Task: estimate the r2SCAN result for TiGe₅ (space group P6₃/mmc).
Answer: total magnetic moment per atom 0.00 μB/atom

Q: What does r²SCAN+U give for AlMnAsO₆ (space group P312)?
A: The total magnetic moment per atom is 0.00 μB/atom.

Q: What does r2SCAN give for RhBiCaO₆ (space group P3̄1c)?
A: The total magnetic moment per atom is 0.00 μB/atom.

Task: estimate the r²SCAN+rVV10 result for C₁₄H₈Mn₂N₂O₁₀ (space group P2₁/c).
Answer: total magnetic moment per atom 0.00 μB/atom